Calculated properties

We ran N12 on MgLaAgAu (R3m) and found that its unit cell volume (hexagonal axes) is 279.8 Å³ and its number of formula units Z is 3.
We ran PBE on SnGe2Se3 (C2/m) and found that its unit cell volume (Z = 4) is 585.9 Å³.